DFT results

compound, symmetry, system, theory, remark, result
(NH4)4(HTeOF3)(HTeSO5F3)(SO4), P1, -, r2SCAN+rVV10 shifted to the HSE06 gap, -, onset of direct absorption at 1 per μm 6.15 eV; theoretical onset above band gap 0.00 eV; onset of direct absorption at 10 per μm 6.21 eV; direct absorption at 589 nm 0.00 per μm; efficiency of an ideal solar cell 0.5 μm thick by direct absorption 0.0 %
W2Ta3Ni, P4/mmm, +6.75% shear strain between [001] and [100], DFT (PBEsol), -, density of states within about 0.2 eV of the Fermi level 0.933 states/eV per atom; energy relative to the unstrained cell 17.93 meV/atom; shear stress 5.426 GPa
Cu2O3, Fdd2, "Ho on Cu's site, in equilibrium with the phases into which the crystal would decompose", r2SCAN with HSE06 band edges, -, formation energy with Fermi level in mid gap 1.41 eV
ZnAlAsSe, Pmm2, -, r2SCAN+rVV10, -, density 4.51 g/cm³; cohesive energy 3.47 eV/atom
Ag2HgGeSe3S, Cm, -, r2SCAN+rVV10 shifted to the HSE06 gap, -, refractive index at long wavelengths 2.97; electronic permittivity 8.82; refractive index at 589 nm 3.17; birefringence at long wavelengths 0.179; birefringence at 589 nm 0.341; onset of direct absorption at 1 per μm 0.87 eV
K2Be3Mn2F12, P213, -, hybrid DFT (HSE06), -, sizes of the largest moments within atomic spheres (Mn) 4.29 μB
YGaSn, P3m1, -, DFT (r2SCAN), -, colour CIELAB (L*) 76; colour CIELAB (a*) 3; colour CIELAB (b*) -2; colour CIELAB (C*) 4
RbK2MoS4, C2, -, r2SCAN+rVV10, -, theoretical band gap 0.0 eV
Sc3AsSe2, C2/m, -, DFT (r2SCAN), -, reflectance (450 nm) 26 %; reflectance (550 nm) 18 %; reflectance (633 nm) 14 %; reflectance (650 nm) 14 %
CeAuOS, Cmme, +3.6% shear strain between [010] and [001], DFT (PBEsol), -, spin polarisation near the Fermi level 77.09 %; largest spin moment on one atom 0.717 μB; energy relative to the unstrained cell 0.914 meV/atom; shear stress 0.426 GPa
ordered Ga0.25Al0.75N, Pmn2_1, "C_N, crystallographic site 2a located at 0, 0.17, 0.39", r2SCAN with HSE06 band edges, -, emission width at 300 K (electron capture at charge 0) 0.59 eV
Ca3Ir, Cmcm, -, r2SCAN+rVV10, -, interband ε2 (0.5 eV) 26; interband ε2 (0.75 eV) 25; interband ε2 (1 eV) 25; interband ε2 (1.25 eV) 25; interband ε2 (1.5 eV) 16; interband ε2 (2 eV) 14
zinc-blende CdS, F-43m, "Si substituting for Cd, 1 in 16", r2SCAN50, -, theoretical gap between filled and empty levels 2.995 eV
MnPd2Zn, Pmmm, -, DFT (r2SCAN), -, shear modulus 62.2 GPa; Young's modulus 164 GPa; Poisson ratio 0.32; density 9.63 g/cm³; hydrostatic bulk modulus 150 GPa; universal anisotropy index 0.93
LaSb, -, "(110) film, about 15 Å thick", DFT (PBEsol), -, lattice constant a 3.393 Å; lattice constant b 5.842 Å; mean distance to the nearest neighbour 3.331 Å; height between the outermost atoms 11.88 Å
SnCd4Se4Te, R3m, in the unit cell of SnGe4Se4Te, rVV10, -, lowest optical phonon at the zone centre (negative if imaginary) 28.80 cm⁻¹
La2Si3O9, C2/m, -, DFT (r2SCAN), -, elastic constant (C44) 74.0 GPa; elastic constant (C55) 91.4 GPa; elastic constant (C66) 94.4 GPa; elastic constant (C15) -34.3 GPa; elastic constant (C25) -1.0 GPa; elastic constant (C35) -19.2 GPa
P6_3/mmc Ti2AlN(0001) deposited on Pnna BiTaO4(100), -, -, r2SCAN+rVV10 with HSE06 band edges, this method failed a lab check: a barrier's change between two metals on one substrate, hole barrier 3.84 eV
HfRh5P, P4/mmm, -, DFT (r2SCAN), -, formation energy -0.8 eV per atom
BaSr6Ir, C2/c, -, DFT (r2SCAN), -, elastic constant (C44) 7.5 GPa; elastic constant (C55) 6.5 GPa; elastic constant (C66) 5.8 GPa; elastic constant (C15) -3.4 GPa; elastic constant (C25) 1.0 GPa; elastic constant (C35) 2.1 GPa
La5Sn2As, I4/mcm, -, DFT (r2SCAN), -, volume 31 Å³ per atom
CuP10, P-1, holes, HSE06 + SOC, -, Seebeck coefficient at 600 K (doping 1e+18 per cm³) 662 μV/K; Seebeck coefficient at 600 K (doping 1e+19 per cm³) 463 μV/K; Seebeck coefficient at 600 K (doping 1e+20 per cm³) 264 μV/K; Seebeck coefficient at 600 K (doping 1e+21 per cm³) 59 μV/K
C2H6Hg2O6S2, C2/c, pressurized to 1.5 GPa, r2SCAN+D4, doubtful, hole mass (harmonic mean over directions) 1.198 m_e
WMoS3Te, -, "free-standing 2D crystal, biaxially strained in plane by +3.2%", Stillinger-Weber (force field), -, "energy relative to the unstrained cell 22.53 meV/atom; mean in-plane stress, positive in tension 3.459 N/m"
LiIn2NbO6, R3, -, SevenNet-0+D3(BJ) (machine-learned potential), -, formation energy -2.0 eV per atom
melt-quenched amorphous SbTeSe (atomic ratio Sb:Te:Se = 37:55:8), -, -, r2SCAN+rVV10, a learned potential made the glass, density 5.82 g/cm³
BaCo(CO3)2, P-1, -, r2SCAN+U, -, largest spin moment within a sphere 2.64 μB
Nb14WZn, P4/mmm, "V_Nb^{0} (site 4 of 5), 32-atom supercell, elemental reference states", DFT (r2SCAN), -, formation energy 3.3 eV
Sc2CuAl3, R-3m, -, DFT (r2SCAN), -, formation energy -0.5 eV per atom
La5GaBi2, Pbam, -, r2SCAN+rVV10, -, field gradient Vzz (Ga) 4.77 ×10²¹ V/m²; field gradient's asymmetry (Ga) 0.70; quadrupole coupling size (Ga) 19.7 MHz; highest NQR line (Ga) 10.6 MHz; field gradient Vzz (Bi) -8.34 ×10²¹ V/m²; field gradient's asymmetry (Bi) 0.31
Pb4FeSb6S14, P21/c, -, LAK, it relaxed far from the starting structure, theoretical band gap 1.0 eV
GaAl2B2Sb5, R3m, ordered R3m structure with 20% unlike-atom pairs, DFT (r2SCAN), -, volume 25 Å³ per atom